{"formula": "CsAg2SbSe4", "sg": "I222, no. 23", "xc": "r2SCAN+rVV10", "calculated band gap [eV]": 0.7}